Simulation summary

RhMg2 in I4/mcm, point defect Ag_Mg, 1 out of 16 | r²SCAN+SOC | substitution energy E_sub 0.99 eV
Zr2TiWN4 in C2/m, -1.5% biaxial strain in the (100) plane | PBEsol | average volume per atom 10.5 Å3/atom
corundum (alumina), O_i–O_i | HSE06 (remark: shallow levels aren't counted) | highest thermodynamically stable charge state 2 e
pyrochlore lutetium pyrogermanate in Fd-3m, T = 600 K | r²SCAN | lattice contribution to the thermal conductivity 2.5 W/(m K) | lattice thermal conductivity without isotope scattering 2.5 W/(m K) | phonon thermal conductivity κph in grains of size 100 nm 2.2 W/(m K) | thermal diffusivity due to phonons 0.72 mm²/s | volumetric heat capacity at constant volume 3.54 MJ/(m³ K) | heat-capacity-weighted anharmonic linewidth-to-frequency ratio in percent 6.0
HfTi2VO8 in C222 | r²SCAN | lattice parameter a 5.425 Å | b-axis length 9.700 Å | cell length c 5.428 Å | ρ 5.270 g/cm3 | average nearest-neighbor distance 1.947 Å | d_min(V–first shell) 1.915 Å
AuSn2SeS3 in R-3m | r²SCAN+rVV10 | mean Bader charge on gold atoms 0.21 e | mean Bader charge on tin atoms 1.44 e | mean Bader charge on selenium atoms -0.71 e | mean Bader charge on sulfur atoms -0.79 e
Rh4ZrSr2Sb3 in P-4m2 | r²SCAN | bulk resistivity times mean free path along the axis where the product is largest 33.1 ×10⁻¹⁶ Ω m²
tetragonal InGaAs2(100) [zincblende (110)]/tetragonal MgF2(110) junction | r²SCAN+rVV10 | separation work 0.309 J m-2 | shortest distance across the interface 2.41 Å | interface dipole potential step ΔV 0.0537 eV
TiZrCa2Si2O10 in P-1, point defect Li_Ca | r²SCAN with HSE06 band edges (remark: further charges may be stable) | (+2/+1) CTL above the VBM 0.76 eV | (+2/+1) CTL below the CBM 4.25 eV | (+1/0) CTL above the VBM 0.96 eV | (+1/0) CTL below the CBM 4.06 eV | (0/-1) CTL above the VBM 1.11 eV | (0/-1) CTL below the CBM 3.91 eV
ZnMgLa2Te5 in Cmc21, point defect Li_Zn, at the chemical potential limit most favorable to the defect | r²SCAN+rVV10 with HSE06 band edges | energy of defect formation with the Fermi level at the gap centre 0.27 eV
CaMgSi in Pnma, La on Ca's site | r²SCAN with HSE06 band edges | (+1/0) CTL above the VBM 0.28 eV | (+1/0) CTL below the CBM 0.01 eV
Pt4Ni3B2 in C2/m | r²SCAN | unscreened intraband plasma energy 4.60 eV | smallest principal value of unscreened ħω_p 4.03 eV | lowest plasmon frequency 23.84 eV | localized surface plasmon resonance quality factor −ε1/ε2 at 633 nm 0.46 | opaque-surface solar absorptance α_sol 34 % | visible light transmittance of a 10 nm film 24 %
monoclinic SrGeO3(10-1) with a hexagonal CdSe(10-10) overlayer | r²SCAN+rVV10 with HSE06 band edges | valence band offset (CdSe relative to SrGeO3) 2.12 eV | conduction band offset (CdSe relative to SrGeO3) -1.70 eV
Bi6PtPd in R-3 | r²SCAN+rVV10 | Im ε_inter at ħω = 0.5 eV 138 | Im ε_inter at ħω = 0.75 eV 92 | Im ε_inter at ħω = 1 eV 68 | Im ε_inter at ħω = 1.25 eV 53 | Im ε_inter at ħω = 1.5 eV 41 | Im ε_inter at ħω = 2 eV 21
Ag2UO8Se2 in P21/c | r²SCAN | band gap Eg neglecting spin-orbit coupling (r2SCAN) 1.66 eV
Au2AgMn in Fm-3m | r²SCAN | mean Bader charge on manganese atoms 1.04 e | mean Bader charge on silver atoms 0.15 e | mean Bader charge on gold atoms -0.59 e
EuRbCs2F6 in P21/c | r²SCAN | formation energy relative to the convex hull 0.0 meV atom⁻¹ | crystal binding energy relative to isolated atoms 4.32 eV atom⁻¹ | ρ 4.48 g/cm3
orthorhombic-I zirconia, p-type carriers | HSE06+SOC | thermopower S with 1e+18 carriers/cm³ at 600 K 742 μV/K | thermopower S with 1e+19 carriers/cm³ at 600 K 544 μV/K | thermopower S with 1e+20 carriers/cm³ at 600 K 345 μV/K | thermopower S with 1e+21 carriers/cm³ at 600 K 147 μV/K
InB2P2Sb in P3m1 | PET-MAD-S 1.6 (machine-learned potential) | formation enthalpy 0.14 eV atom⁻¹
Ba8Au4Zn in C2/m | r²SCAN | formation enthalpy -0.48 eV atom⁻¹
AlCu3Pd4 in I4/mmm | r²SCAN | mean Bader charge on palladium atoms -0.64 e | mean Bader charge on copper atoms 0.21 e | mean Bader charge on aluminum atoms 1.92 e
TiNb3Re2B4 in Amm2 | r²SCAN | formation enthalpy -0.79 eV atom⁻¹
orthorhombic FeSe2(001)/antifluorite Mg2Si(110) junction | r²SCAN+rVV10 | separation work 1.35 J m-2 | shortest distance across the interface 2.40 Å | interface dipole potential step ΔV 0.908 eV
K2SnBi in Pbcm, (110) surface, ending in K over K and K | r²SCAN+rVV10 | outward shift δz of outer K atoms with respect to mid-slab -0.11 Å
SnCu5 in R32 | PBEsol | average volume per atom 13.0 Å3/atom
Sn6CoY2 in Cmmm | r²SCAN | average Bader volume per Y atom 17.3 Å^3 | average Bader volume per Co atom 14.7 Å^3 | average Bader volume per Sn atom 28.0 Å^3
HgCdTe2 in R3m | r²SCAN+rVV10 shifted to the HSE06 gap | refractive index n (λ → ∞) 3.15 | ε_inf 9.95 | real part of the complex refractive index at 589 nm 3.30 | optical birefringence (λ → ∞) 0.075 | refractive-index anisotropy at 589 nm 0.084 | absorption threshold for vertical transitions at α = 1 μm⁻¹ 0.63 eV
CuYCaTe2Se in Cmcm | r²SCAN+rVV10 and r²SCAN | ν of the strongest IR band 159 cm-1 | intensity of the strongest IR band 446 km/mol | sum of IR intensities 1666 km/mol | highest longitudinal-optic (LO) polar mode frequency 215 cm-1
ScAgF6 in Fm-3m | r²SCAN | average volume per atom 16.8 Å3/atom
BaFe2Al9 in P6/mmm | r²SCAN | magnetization M 0.00 μB/atom
Mn4Y8Ba5O21 in I4/m | r²SCAN+U shifted to the HSE06 gap | refractive index n (λ → ∞) 2.00 | ε_inf 3.99 | real part of the complex refractive index at 589 nm 2.04 | optical birefringence (λ → ∞) 0.025 | refractive-index anisotropy at 589 nm 0.029 | Abbe number (νd) 34
Mg2K3RbGe2 in Pm | r²SCAN+SOC | valence-band spin splitting Δv 0.00 meV | SOC-induced conduction-band spin splitting 0.00 meV | spin-splitting strength α in the conduction band 0.06 eV Å